Simulation summary

compound; symmetry; case; functional; remark; result
ordered Sn0.5Si0.125Ge0.375; R3m; uniaxially strained by -1.5% along [0001]; GFN1-xTB (tight binding); -; "strain energy 1.678 meV atom⁻¹; uniaxial normal stress (compression negative) -1.076 GPa"
YSc4Ir5; P4/mmm; (001)-plane biaxial strain: +2.4%, cell clamped out of plane; PBEsol; doubtful: the k-mesh, or the interpolation on it, may be too coarse; "strain energy 22.30 meV atom⁻¹; average in-plane stress (tensile positive) 8.483 GPa"
Lu2ScAlO6; C2/m; uniaxially strained by +3% along [010]; MACE-MPA-0 (machine-learned potential); -; "strain energy 7.248 meV atom⁻¹; uniaxial normal stress (compression negative) 6.859 GPa"
HfMnAu4; C2/m; [010]–[100] shear strain: +1.5%; PET-OMat-S (machine-learned potential); -; "strain energy 0.757 meV atom⁻¹; σ_shear 0.924 GPa"
wurtzite AlN; -; uniaxially strained by +1% along [0001]; PET-OMAD-S (machine-learned potential); -; "strain energy 1.036 meV atom⁻¹; uniaxial normal stress (compression negative) 3.252 GPa"
ordered W0.5Mo0.5Pt2; P4/mmm; uniaxially strained by +1.6% along [001]; OFR2; doubtful; strain energy 3.508 meV atom⁻¹
UTcC2; Pnma; [001]–[100] shear strain: +4.5%; PET-OMat-S (machine-learned potential); -; "strain energy 13.21 meV atom⁻¹; σ_shear 7.686 GPa"
TiTaCo2Al4; Pmm2; biaxially strained by -0.75% in the (010) plane; PET-OMat-S (machine-learned potential); -; "strain energy 1.201 meV atom⁻¹; average in-plane stress (tensile positive) -1.835 GPa"
ZnTiF6; Fm-3m; -1.5% biaxial strain in the (001) plane; PBEsol; -; "strain energy 4.775 meV atom⁻¹; average in-plane stress (tensile positive) -3.661 GPa"
ordered In1.5Ga0.5NAs; Cm; (010)-plane biaxial strain: +1%, cell clamped out of plane; GAM; -; "strain energy 2.018 meV atom⁻¹; average in-plane stress (tensile positive) 1.603 GPa"
Nb2GaC MAX phase; P6_3/mmc; biaxially strained by -1.2% in the (11-20) plane; PET-MAD-S 1.6 (machine-learned potential); -; "strain energy 4.559 meV atom⁻¹; average in-plane stress (tensile positive) -4.110 GPa"
CaO2; C2/c; +3% uniaxial strain along [010], other dimensions held; r²SCAN+D4; -; "strain energy 5.776 meV atom⁻¹; uniaxial normal stress (compression negative) 4.950 GPa"
antifluorite Li2Te; Fm-3m; biaxially strained by -1.5% in the (001) plane; PBEsol; -; "strain energy 1.697 meV atom⁻¹; average in-plane stress (tensile positive) -0.825 GPa"
AgAuSn8; C222; biaxially strained by -1% in the (100) plane; PBEsol; doubtful; strain energy 1.313 meV atom⁻¹
ordered Mg0.5Zn0.5S0.75Se0.25; P3m1; uniaxially strained by +1% along [11-20]; PET-OMat-S (machine-learned potential); -; "strain energy 0.458 meV atom⁻¹; uniaxial normal stress (compression negative) 0.634 GPa"
Ge6SnTe8; R-3; [11-20]–[0001] shear strain: +2.25%; r²SCAN+rVV10; -; "strain energy 0.408 meV atom⁻¹; σ_shear 0.194 GPa"
ordered Ge0.25Sn0.75S1.5Te0.5; P3m1; [11-20]–[1-100] shear strain: +1.12%; r²SCAN+D3(BJ); -; "strain energy 0.169 meV atom⁻¹; σ_shear 0.253 GPa"
YInGa2N4; I-4; (001)-plane biaxial strain: -3.6%, cell clamped out of plane; PET-OMat-S (machine-learned potential); -; "strain energy 37.66 meV atom⁻¹; average in-plane stress (tensile positive) -12.63 GPa"
Al3NAs2; I-4m2; uniaxially strained by -1.5% along [110]; AM05; -; "strain energy 1.423 meV atom⁻¹; uniaxial normal stress (compression negative) -1.675 GPa"
Li2H6PtO6; P-3; biaxially strained by -1.5% in the (0001) plane; rVV10; -; "strain energy 1.278 meV atom⁻¹; average in-plane stress (tensile positive) -1.849 GPa"
ordered Sc0.75In0.25N; Pm-3m; uniaxially strained by -1% along [111]; r2SCAN; -; "strain energy 1.563 meV atom⁻¹; uniaxial normal stress (compression negative) -3.763 GPa"
ordered ZnSe0.5Te0.5; P-4m2; uniaxially strained by +1% along [001]; r²SCAN+D3(BJ); -; "strain energy 0.384 meV atom⁻¹; uniaxial normal stress (compression negative) 0.466 GPa"
Pd2Pb; P6_3/mmc; (0001)-plane biaxial strain: +2%, cell clamped out of plane; PBEsol; -; "strain energy 14.13 meV atom⁻¹; average in-plane stress (tensile positive) 6.039 GPa"
Mg2PN3; Cmc21; +1% biaxial strain in the (100) plane; r2SCAN; -; "strain energy 1.999 meV atom⁻¹; average in-plane stress (tensile positive) 2.959 GPa"